According to r²SCAN, Al2ZnAu2 in Pmmn, orthorhombic has a volume of the conventional unit cell (10 atoms) of 172.1 Å³ and a volume per atom of 17.21 Å³. According to HSE06, ordered Cs0.5Na0.5H in R3m, rhombohedral has a volume of the conventional unit cell (hexagonal axes) of 266.8 Å³, a number of atoms in the cell of 12 and a volume per atom of 22.23 Å³. According to r²SCAN, Na5C2N7 in I4/mmm, tetragonal has a volume of the conventional unit cell (28 atoms) of 366.0 Å³. According to r2SCAN+rVV10, CrPS3 in C2/m, monoclinic has a volume of the conventional unit cell of 764.0 Å³ and a number of atoms in the cell of 40. According to r²SCAN, SrGe2Se3 in Immm has a volume of the conventional unit cell of 305.1 Å³ and a number of atoms in the cell of 12. At the r2SCAN+rVV10 level, PdSrN in P4/mmm, tetragonal shows a volume of the conventional unit cell of 55.68 Å³, a number of atoms in the cell of 3 and a volume per atom of 18.56 Å³. At the r²SCAN level, W2TiCN2 in P-6m2, hexagonal shows a volume of the conventional unit cell (6 atoms) of 60.37 Å³. According to PBEsol+U, Bi2VSbO8 in I-4 has a volume of the conventional unit cell (Z = 2) of 319.0 Å³. According to MACE-MPA-0 (machine-learned potential), SnTi2O in Cmmm, orthorhombic has a volume of the conventional unit cell (Z = 2) of 129.9 Å³ and a volume per atom of 16.23 Å³. At the PET-OMat-S (machine-learned potential) level, CoZrScSi2 in C2/m, monoclinic shows a volume of the conventional unit cell of 320.3 Å³ and a number of formula units Z of 4. According to r2SCAN+U, Mn(AsF6)2 in R-3 has a volume of the conventional unit cell (hexagonal axes, 45 atoms) of 590.9 Å³. According to WC, W2VN3 in R32, rhombohedral has a volume of the conventional unit cell (hexagonal axes) of 172.8 Å³, a number of formula units Z of 3 and a volume per atom of 9.600 Å³. According to BEEF-vdW, Al6AsP2Sb3 in C2/m, monoclinic has a volume of the conventional unit cell of 488.4 Å³ and a number of atoms in the cell of 24. At the r²SCAN level, Mo8Ta in I4/mmm, tetragonal shows a volume of the conventional unit cell (Z = 2) of 285.6 Å³. At the PET-MAD-S 1.6 (machine-learned potential) level, tetragonal strontium hafnium oxide shows a volume of the conventional unit cell of 273.1 Å³, a number of formula units Z of 4 and a volume per atom of 13.65 Å³. According to SevenNet-l3i5 (machine-learned potential), CoLa2O4 in I4/mmm, tetragonal has a volume of the conventional unit cell of 194.5 Å³, a number of atoms in the cell of 14 and a volume per atom of 13.89 Å³. According to GGA-PBEsol, Sn2Cs4Br3ClI4 in C2/m, monoclinic has a volume of the conventional unit cell of 1229 Å³ and a number of formula units Z of 2. At the MACE-MPA-0 (machine-learned potential) level, SnCSi2O8 in Cmmm, orthorhombic shows a volume of the conventional unit cell (Z = 2) of 225.1 Å³. According to r2SCAN+rVV10, PbLiP in R-3m, rhombohedral has a volume of the conventional unit cell (hexagonal axes, Z = 6) of 408.8 Å³ and a volume per atom of 22.71 Å³. At the r²SCAN level, SnSi2O6 in C222, orthorhombic shows a volume of the conventional unit cell (18 atoms) of 290.1 Å³ and a volume per atom of 16.12 Å³. According to GGA-PBE, Rh2LiSi2 in I4/mmm, tetragonal has a volume of the conventional unit cell (10 atoms) of 157.3 Å³. At the r²SCAN level, Zr2Ge in P-62m, hexagonal shows a volume of the conventional unit cell of 183.2 Å³ and a number of formula units Z of 3. At the r2SCAN0 level, osmium digermanide in C2/m, monoclinic shows a volume of the conventional unit cell of 183.6 Å³ and a number of atoms in the cell of 12. At the r2SCAN+rVV10 level, GaCuBr4 in P-42c, tetragonal shows a volume of the conventional unit cell of 334.9 Å³ and a number of atoms in the cell of 12.